Simulation summary

Mg2SSe (space group R-3m, #166)
functional: DFT-PBEsol
entropy at 298.15 K: 116.24 J/(mol K)

chromium phosphide (CrP) (space group Pnma, #62)
functional: DFT-r2SCAN
vibrational entropy (50 K): 1.2 J/(mol K)
vibrational entropy (100 K): 8.2 J/(mol K)
vibrational entropy (200 K): 27.4 J/(mol K)
vibrational entropy (298 K): 43.4 J/(mol K)
vibrational entropy (600 K): 75.6 J/(mol K)
vibrational entropy (1000 K): 100.4 J/(mol K)
experiment: standard entropy 46 J/(mol K) (298 K)

V5Cr4Ga (space group P4/mmm)
functional: DFT-r2SCAN
energy above hull: 61 meV/atom
cohesive energy: 4.06 eV/atom
states at Fermi level: 0.72 per eV per atom
unenhanced Sommerfeld coefficient: 16.9 mJ/(mol K²)
density: 6.78 g/cm³

Ni3Cu (space group I4/mmm)
functional: PBEsol+DMFT
electronic heat capacity coefficient γ: 48.12 mJ/(mol K²)

YbMgSn (space group P-62m, #189)
functional: DFT-r2SCAN
energy above hull: 0.0 meV/atom
cohesive energy: 2.97 eV/atom
states at Fermi level: 0.16 per eV per atom
unenhanced Sommerfeld coefficient: 1.14 mJ/(mol K²)
density: 6.77 g/cm³
formation energy with spin-orbit coupling: -0.628 eV/atom

CaMg2Ge2 (space group I4/mmm, #139)
functional: DFT-r2SCAN
energy above hull: 44 meV/atom
cohesive energy: 3.13 eV/atom
states at Fermi level: 0.28 per eV per atom
unenhanced Sommerfeld coefficient: 3.30 mJ/(mol K²)
density: 3.51 g/cm³

NiPtTe10 (space group C2/m, #12), +2% biaxial strain parallel to (001), zero out-of-plane strain
functional: PBEsol+DMFT
electronic heat capacity coefficient γ: 15.10 mJ/(mol K²)

zircon-type yttrium chromate(V) (YCrO4), (110) slab, 5.0 Å thick layer
functional: PBEsol+DMFT
electronic heat capacity coefficient γ: 42.480 mJ/(mol K²)

CaSc2S4 (space group Pnma, #62)
functional: DFT-r2SCAN
vibrational entropy (50 K): 10.5 J/(mol K)
vibrational entropy (100 K): 48.3 J/(mol K)
vibrational entropy (200 K): 128.8 J/(mol K)
vibrational entropy (298 K): 189.0 J/(mol K)
vibrational entropy (600 K): 305.2 J/(mol K)
vibrational entropy (1000 K): 392.7 J/(mol K)

TiTaSi4 (space group F222, #22)
functional: PBEsol+DMFT
electronic heat capacity coefficient γ: 3.426 mJ/(mol K²)

La2FeAl3 (space group P63/mmc, #194)
functional: DFT-r2SCAN
energy above hull: 79 meV/atom
cohesive energy: 4.24 eV/atom
states at Fermi level: 0.65 per eV per atom
unenhanced Sommerfeld coefficient: 9.24 mJ/(mol K²)
density: 5.31 g/cm³

Mo2GaC MAX phase
functional: PBEsol+DMFT
electronic heat capacity coefficient γ: 6.076 mJ/(mol K²)

Cu2InGa3 (space group P-4m2)
functional: DFT-r2SCAN
energy above hull: 33 meV/atom
cohesive energy: 3.18 eV/atom
states at Fermi level: 0.29 per eV per atom
unenhanced Sommerfeld coefficient: 4.14 mJ/(mol K²)
density: 7.28 g/cm³

Zr5Al (space group P4/mmm, #123)
functional: DFT-r2SCAN
energy above hull: 95 meV/atom
cohesive energy: 5.45 eV/atom
states at Fermi level: 1.08 per eV per atom
unenhanced Sommerfeld coefficient: 15.30 mJ/(mol K²)
density: 6.07 g/cm³

Sc4RhIr (space group C2/c, #15)
functional: DFT-r2SCAN
energy above hull: 78 meV/atom
cohesive energy: 5.53 eV/atom
states at Fermi level: 0.87 per eV per atom
unenhanced Sommerfeld coefficient: 12.24 mJ/(mol K²)
density: 6.40 g/cm³
formation energy with spin-orbit coupling: -0.747 eV/atom

Ta6VCr2Co3 (space group Immm)
functional: PBEsol+DMFT
electronic heat capacity coefficient γ: 46.15 mJ/(mol K²)